Simulation summary

1. TaV2Ge6 [C222]: r2SCAN avg. Bader vol. (Ta) 14.6 Å3, avg. Bader vol. (V) 10.8 Å3, avg. Bader vol. (Ge) 16.5 Å3
2. Sr2Ga [I4/mmm]: r2SCAN+rVV10 avg. Bader vol. (Sr) 28.4 Å3, avg. Bader vol. (Ga) 53.5 Å3
3. Ni8PdP2 [P-1]: r2SCAN avg. Bader vol. (Ni) 10.4 Å3, avg. Bader vol. (Pd) 15.5 Å3, avg. Bader vol. (P) 12.1 Å3
4. Fr3VCl6·4H2O [Immm]: r2SCAN+U avg. Bader vol. (Fr) 43.4 Å3, avg. Bader vol. (V) 8.4 Å3, avg. Bader vol. (O) 17.2 Å3, avg. Bader vol. (H) 1.9 Å3, avg. Bader vol. (Cl) 35.6 Å3
5. LaNiSi [P21/c]: r2SCAN avg. Bader vol. (La) 22.8 Å3, avg. Bader vol. (Ni) 16.9 Å3, avg. Bader vol. (Si) 20.7 Å3
6. Ag2AuSbS4 [Pmn21]: r2SCAN avg. Bader vol. (Ag) 21.2 Å3, avg. Bader vol. (Au) 26.5 Å3, avg. Bader vol. (Sb) 20.1 Å3, avg. Bader vol. (S) 25.6 Å3
7. Rb2CaSi4O10 [P-1]: r2SCAN avg. Bader vol. (Rb) 27.3 Å3, avg. Bader vol. (Ca) 13.2 Å3, avg. Bader vol. (Si) 2.8 Å3, avg. Bader vol. (O) 18.6 Å3
8. La2ScAg3Sn4 [P-4m2]: r2SCAN avg. Bader vol. (La) 25.6 Å3, avg. Bader vol. (Sc) 13.3 Å3, avg. Bader vol. (Ag) 23.7 Å3, avg. Bader vol. (Sn) 29.7 Å3
9. RbInTe2 [I4/mcm]: r2SCAN+rVV10 avg. Bader vol. (Rb) 27.4 Å3, avg. Bader vol. (In) 23.2 Å3, avg. Bader vol. (Te) 46.5 Å3
10. Sc2NiPtC [P4/mmm]: r2SCAN avg. Bader vol. (Sc) 10.1 Å3, avg. Bader vol. (Ni) 13.7 Å3, avg. Bader vol. (Pt) 28.2 Å3, avg. Bader vol. (C) 12.2 Å3
11. La2Zn3AlGe4 [P-4m2]: r2SCAN avg. Bader vol. (La) 23.1 Å3, avg. Bader vol. (Zn) 15.7 Å3, avg. Bader vol. (Al) 12.2 Å3, avg. Bader vol. (Ge) 24.3 Å3
12. Cu2AuF8 [P-1]: r2SCAN+U+rVV10 avg. Bader vol. (Cu) 7.8 Å3, avg. Bader vol. (Au) 16.2 Å3, avg. Bader vol. (F) 13.5 Å3